We ran DFT (r2SCAN) on La<sub>2</sub>NiAg<sub>2</sub> (C2/m) and found that its intraband plasma frequency is 2.81 eV, its rms electron group velocity at E<sub>F</sub> is 3.61 ×10⁵ m/s, its interconnect figure of merit ρλ is 24.1 ×10⁻¹⁶ Ω m², its lowest plasma frequency ω<sub>p</sub> is 2.33 eV, its largest principal plasma frequency is 3.30 eV and its ρλ product along the best axis is 17.9 ×10⁻¹⁶ Ω m². We ran r2SCAN+rVV10 on RaYAuSe<sub>3</sub> (Cmcm) and found that its volume is 27.3 Å3/atom. We ran WC on CsGeO<sub>6</sub>I (P312) (remark: doubtful) and found that its hole eff. mass (directional harmonic avg.) is 5.491 m0. We ran r2SCAN+rVV10 on amorphous Ge39As29Te32 (remark: a learned potential made the glass) and found that its volumetric mass density is 5.286 g/cm³, its elastic modulus is 34.598 GPa, its CN_avg is 3.117, its average bond distance is 2.585 Å and its formation energy is 0.088 eV/atom.